formula & space group & system & theory & remark & result \\
\hline
HfO2 & Pca21 & C on O's site, site 4a at 0.23 0.96 0.75 & HSE06 & - & zero-phonon line energy E$_{ZPL}$ for capture of an electron by the defect with charge -1 3.05 eV; reorganisation energy λ for electron capture by a centre of charge -1 1.09 eV; average phonon energy for electron capture in charge state -1 55 meV; lower-bound Huang-Rhys factor for capture of an electron by the defect with charge -1 19.6; classical barrier height E$_{b}$ for radiationless electron capture at defect charge -1 0.88 eV; peak emission energy E$_{em}$ for electron capture at charge -1 (if radiative) 1.96 eV \\
Al$_{7}$BN$_{8}$ & Cm, No. 8 & N$_\text{i}$ & r²SCAN with HSE06 band edges & further charges may be stable & zero-phonon transition energy for hole capture by the q = -1 defect 2.66 eV; relaxation energy for hole capture in charge state -1 1.18 eV; average phonon energy for hole capture in charge state -1 76 meV; lower bound on the Huang–Rhys factor S for hole capture in charge state -1 15.5; classical hole capture barrier (q = -1) 0.47 eV; peak emission energy E$_{em}$ for hole capture at charge -1 (if radiative) 1.48 eV \\
Ba$_{2}$TiSnO$_{6}$ & Fm$\bar{3}$m, No. 225 & Vac$_\text{Ba}$ & r²SCAN with HSE06 band edges & - & zero-phonon line energy E$_{ZPL}$ for capture of an electron by the defect with charge -1 3.80 eV; reorganisation energy λ for electron capture by a centre of charge -1 0.89 eV; average phonon energy for electron capture in charge state -1 53 meV; lower-bound Huang-Rhys factor for capture of an electron by the defect with charge -1 16.7; classical barrier height E$_{b}$ for radiationless electron capture at defect charge -1 2.38 eV; peak emission energy E$_{em}$ for electron capture at charge -1 (if radiative) 2.91 eV \\
příbramite (CuSbSe$_{2}$) & Pnma, No. 62 & Te$_\text{Sb}$ & r²SCAN+rVV10 with HSE06 band edges & - & zero-phonon transition energy for hole capture by the q = 0 defect 0.65 eV; relaxation energy for hole capture in charge state 0 0.33 eV; average phonon energy for hole capture in charge state 0 12 meV; lower bound on the Huang–Rhys factor S for hole capture in charge state 0 26.9; classical hole capture barrier (q = 0) 0.08 eV; peak emission energy E$_{em}$ for hole capture at charge 0 (if radiative) 0.33 eV \\